Crystal, Space group, Functional, Remark, Net moment [μB/formula unit]
HfTiInN, "P-3m1, #164", r2SCAN meta-GGA, -, 0.00
AlTe, P63/mmc, rev-vdW-DF2, -, 0.00
Ca₃Cu₂Zn₃, "Cmcm, #63", r2SCAN meta-GGA, -, 0.00
CNSI, "P2₁, #4", r²SCAN+D4, -, 0.00
PbZn₂Pt₂O₈, "Pnnm, #58", r2SCAN meta-GGA, -, 0.00
MnGa₂GeO₆, "P-6m2, #187", DFT (PBE), another spin order may be lower, 4.45
alpha-BaZn2As2, Pnma, r²SCAN+rVV10, -, 0.00
ScRu₂Al, "Fm-3m, #225", DFT (PBE), -, 0.00